At the DFT-r2SCAN level, Cs9C2N2I7 (space group C2/m) shows a crystallographic density Dx of 4.20 g/cc, a formation energy ΔEcp relative to the most competing phases of 37 meV per atom and a cohesive energy per atom of 3.34 eV atom⁻¹.
At the DFT-r2SCAN level, AgCu2SbSe4 (space group I-42m) shows a crystallographic density Dx of 5.78 g/cc, a formation energy ΔEcp relative to the most competing phases of 15 meV per atom and a cohesive energy per atom of 3.12 eV atom⁻¹.
At the HSE06+D3 level, Sb4Se4Br3Cl (space group P3m1) shows a crystallographic density Dx of 4.987 g/cc, a mean nearest-neighbour distance of 2.820 angstrom, a lattice constant a of 8.011 angstrom, a length of lattice vector c of 6.459 angstrom, an average nearest-neighbor distance around Cl (CN = 3) of 2.855 angstrom and an average nearest-neighbor distance around Br (CN = 3) of 2.989 angstrom.
According to DFT-r2SCAN, Au5Co2U2Ge4 (space group I4/mmm) has a crystallographic density Dx of 12.93 g/cc, a formation energy ΔEcp relative to the most competing phases of 55 meV per atom, a cohesive energy per atom of 4.32 eV atom⁻¹ and a N(EF) of 0.64 per eV per atom.